{"formula": "BiF3(010) (Pnma) on top of BaAl2Te4(100) (P4/nbm)", "xc": "r2SCAN+rVV10", "ideal work of separation (W_sep) [J m⁻²]": 0.449, "shortest interatomic distance across the interface [Å]": 2.53, "interface dipole [eV]": 0.213}
{"formula": "Ni(001)/Ru-terminated RuSi(111) (caesium chloride structure) stack", "xc": "r2SCAN+rVV10", "remark": "this method failed its lab check", "separation work [J m⁻²]": 3.85, "work of adhesion (lesser of the work of separation and twice the metal surface energy) [J m⁻²]": 3.85, "Young–Dupré contact angle [deg]": 71}
{"formula": "BeF2(10-10) (P3_121) on top of MnF2(100) (P4_2/mnm)", "xc": "r2SCAN+rVV10", "ideal work of separation (W_sep) [J m⁻²]": 1.27, "shortest interatomic distance across the interface [Å]": 1.56, "interface dipole [eV]": 1.30}
{"formula": "Au(111)/B-terminated W2B(001) (CuAl2 structure) stack", "xc": "r2SCAN+rVV10", "separation work [J m⁻²]": 2.54, "work of adhesion (lesser of the work of separation and twice the metal surface energy) [J m⁻²]": 2.45, "Young–Dupré contact angle [deg]": 0, "equilibrium interfacial distance d0 [Å]": 1.76}
{"formula": "CaGa2As2(11-20) (R-3m) on top of BaSiF6(11-20) (R-3m)", "xc": "r2SCAN+rVV10", "ideal work of separation (W_sep) [J m⁻²]": 0.73, "shortest interatomic distance across the interface [Å]": 2.35, "interface dipole [eV]": 0.55}
{"formula": "P63/mmc WSe2(0001) on R-3m RbLaO2(0001)", "xc": "r2SCAN+rVV10", "ideal work of separation (W_sep) [J m⁻²]": 0.246, "shortest interatomic distance across the interface [Å]": 3.43, "interface dipole [eV]": 2.22}
{"formula": "CuAl(10-1) (C2/m) on top of SrO(100) (Fm-3m)", "xc": "r2SCAN+rVV10", "remark": "this method failed a lab check: work of separation", "ideal work of separation (W_sep) [J m⁻²]": 1.27}
{"formula": "CuAl2(101) (I4/mcm) on top of ScN(100) (Fm-3m)", "xc": "r2SCAN+rVV10", "remark": "this method failed a lab check: work of separation", "ideal work of separation (W_sep) [J m⁻²]": 1.64}